Compound; System; Method; Polar optical phonon scattering rate of electrons in the pure crystal at 900 K [per ps]; Thermoelectric power from AMSET for 10¹⁹ electrons/cm³ at 900 K [uV/K]
chalcopyrite GeMgSb2; temperature: 900, bands: hse06, carriers: electrons, doping: 19; AMSET without the carriers' screening of phonons (r2SCAN's bands fitted to HSE06's, with spin-orbit coupling); 31.4; -447